| crystal | symmetry | case | functional | result | experiment |
|---|---|---|---|---|---|
| MnAm2N3 | Immm | (110) slab | r²SCAN | work function 3.55 eV | - |
| Na2BaNpBr8 | P2/m | - | r²SCAN+rVV10 | energy above hull 70 meV/atom; cohesive energy 3.62 eV/atom; density 4.20 g/cm³; formation energy with spin-orbit coupling -1.844 eV/atom | - |
| Sc6Bi2PS3 | C2/m | - | HSE06 | calculated band gap 0.00 eV | - |
| Hg2NpO4 | P-1 | - | r²SCAN+rVV10 | formation energy -1.83 eV/atom | - |
| AgGaSiSe4 | I-4 | on the lattice of AgInSiSe4 | WC | calculated band gap 1.37 eV | unstrained AgGaSiSe4 (orthorhombic): band gap 2.33 eV (300 K) |
| Sc3AgN | Imma | - | r²SCAN | volume 17.1 Å³/atom | - |
| ScRh3 | P6_3/mmc | - | r²SCAN | nearest neighbours (Rh–Rh) 2.72 Å; nearest neighbours (Sc–Rh) 2.76 Å | - |
| Y5PdAl4 | P4/mmm | (001) surface, ending in half a plane of Pd over Y | r²SCAN | outer atoms move out from slab middle (Pd) -0.53 Å | - |